Calculated properties

r²SCAN run on Zn₇Ni₂Ba₂ (space group P1̄) finished: formation energy = -0.18 eV atom⁻¹
r2SCAN+U run on Pd₂Ni₄O₉ (space group P3̄c1) finished: site-projected magnetic moment of Pd = 0.03 μB
r2SCAN+rVV10 run on AuSmSb₂ (space group P4/nmm) (remark: metallic, and in good metals electrons carry most of the heat) finished: charge-carrier thermal conductivity LσT at 300 K calculated with r²SCAN = 26 W/m-K, K/μ = 2.44, speed of sound (longitudinal) = 3.52 km/s, transverse elastic wave velocity vt = 1.81 km/s, average speed of sound = 2.03 km/s, Debye temperature TD = 208 K, theoretical minimum κL = 0.47 W/m-K
PET-OMAD-S (machine-learned potential) run on Ga₂Pd₂La (space group P4/nmm) (remark: doubtful: it relaxed to a cell whose proportions differ from the given one's by over 8%) finished: cell volume per atom = 19.1 Å³ per atom
EAM (force field) run on CsCl-type AlCo finished: arithmetic mean of the Voigt and Reuss shear moduli = 30.34 GPa, Young's modulus (Voigt–Reuss–Hill average) = 84.51 GPa, c11 = 140.6 GPa, c12 = 126.8 GPa, c44 = 71.42 GPa, Poisson's ratio νH in the Hill approximation = 0.393 [lab value: Young's modulus 300 GPa (B2, 250 K)]
r2SCAN+rVV10 with HSE06 band edges run on cubic CsGeBr₃, Br vacancy, in equilibrium with the host's decomposition products (remark: By its imaginary polar vibration the perfect crystal would distort at 0 K, and these numbers are for the undistorted form) finished: defect formation energy at the valence band maximum (q = +1) = 0.68 eV, defect formation energy at the valence band maximum (q = 0) = 1.50 eV, defect formation energy at the valence band maximum (q = -1) = 1.78 eV
HSE06+BSE run on PdO₂ (space group R3̄m) finished: spectral position of the lowest-energy bright exciton = 3.021 eV, real part of the complex refractive index at 589 nm with excitonic effects = 3.355
r2SCAN+rVV10 run on C₁₅H₁₈Cl₂S₂ (space group C2/c) finished: Vzz(S) = 15.5 ×10²¹ V/m², S-site field-gradient asymmetry parameter = 0.52, S quadrupolar coupling constant CQ (absolute value) = 26.1 MHz, position of the highest-frequency peak in the sulfur NQR spectrum = 13.6 MHz, Vzz(Cl) = 33.4 ×10²¹ V/m², Cl-site field-gradient asymmetry parameter = 0.02
r2SCAN+rVV10 shifted to the HSE06 gap run on C₁₂H₁₂Cl₄N₂O₂Pu (space group P1̄) finished: calculated excess of the optical onset over the energy gap = 0.50 eV, direct-transition absorption onset at α = 10 × 10⁴ cm⁻¹ = 3.47 eV, linear absorption coefficient (direct transitions, 589 nm) = 0.00 per μm, ideal solar cell efficiency η (thickness L = 0.5 μm, direct absorption) = 5.3 %
HSE06 run on Li₂RbSeCl (space group I4mm) finished: calculated bandgap = 3.83 eV
r²SCAN run on Li₅Na₃Br₈ (space group R3̄m) finished: electron mass m* in the basal (ab) plane = 0.36 m₀, conduction-band effective mass along c = 0.35 m₀
r²SCAN run on Bi₂InPd₃ (space group Cmcm) finished: Re(ε) at 633 nm = -15, ε″(633 nm) = 14
r²SCAN run on Y3Ni7Rh2 (space group R-3m) finished: ρλ along the worst axis = 17.1 ×10⁻¹⁶ Ω m², charge-current spin polarization Pj = 15 %
HSE06 with spin–orbit coupling run on Ga₀.₃₇₅In₀.₆₂₅As–Al₀.₃₇₅In₀.₆₂₅As heterointerface, coherently strained to (001)-oriented InP finished: Ec(In₀.₆₂₅Al₀.₃₇₅As) - Ec(In₀.₆₂₅Ga₀.₃₇₅As) = 0.428 eV, Ev(In₀.₆₂₅Ga₀.₃₇₅As) - Ev(In₀.₆₂₅Al₀.₃₇₅As) = 0.185 eV, calculated band gap of Ga0.375In0.625As = 0.536 eV, calculated band gap of Al0.375In0.625As = 1.15 eV
r2SCAN+rVV10 run on SnAg₂SiTe₄ (space group Fmm2), temperature: 300 K finished: phonon frequency at 50% of cumulative κ_lat (grain size 100 nm) = 29 cm⁻¹, phonon frequency at 90% of cumulative κ_lat (grain size 100 nm) = 95 cm⁻¹
r2SCAN+rVV10 with HSE06 band edges run on hexagonal BN, B-site Al, in the growth limit that most favours this defect (remark: further charges may be stable) finished: energy of defect formation with the Fermi level at the gap centre = 2.95 eV
r²SCAN run on half-Heusler VRuSb (space group F-43m) finished: K/μ = 3.26, speed of sound (longitudinal) = 5.44 km/s, transverse elastic wave velocity vt = 2.54 km/s, average speed of sound = 2.86 km/s, Debye temperature TD = 324 K, theoretical minimum κL = 0.85 W/m-K
r2SCAN+U run on NpNiBaO₆ (space group C2), temperature: 300 K finished: grain-interior phonon thermal conductivity parallel to a at 100 nm grain size = 2.4 W/m-K, κL ∥ b (within one 100 nm grain) = 2.4 W/m-K, grain-interior phonon thermal conductivity parallel to c at 100 nm grain size = 1.8 W/m-K
r2SCAN+rVV10 run on GeO (space group Pca2₁) finished: highest phonon frequency ω_max = 657 cm⁻¹, maximum ωLO(Γ) = 657 cm⁻¹, mean vibrational frequency = 300 cm⁻¹, Debye temperature ΘD based on the mean phonon frequency ⟨ω⟩ = 575 K, maximum phonon gap = 72 cm⁻¹, ZPVE = 55.7 meV atom⁻¹
PET-OMAD-S (machine-learned potential) run on TiZrN₂(0 1 0) (space group C2/m), 6.2 Å slab finished: specific surface energy = 2.86 J m⁻²
r²SCAN run on AlLuO₃ (space group Imma) finished: Fröhlich coupling constant α for electrons = 2.74, stabilisation energy of the electron polaron = 184 meV, electron polaron mass = 1.3 m₀, average LO phonon energy = 64 meV
r²SCAN run on K3AuS2 (space group R-3c), (01-12) surface finished: specific surface energy = 0.33 J m⁻²
r2SCAN+rVV10 run on Sn(100) on TaC(001) (rock salt structure) finished: work of interfacial separation per unit area = 1.19 J m⁻², work of adhesion (capped at twice the metal surface energy) = 1.19 J m⁻², Young's contact angle = 0 °, film–substrate separation = 2.74 angstrom
r2SCAN+rVV10 run on MgLiRbPo₂ (space group I4̄m2) finished: electron effective mass m* = 0.16 m₀